HgZn3S4 in #215 (P-42m ordering) was studied in DFT (r2SCAN), where its total energy with respect to the P-43m-ordered phase equals 0.001 meV/atom.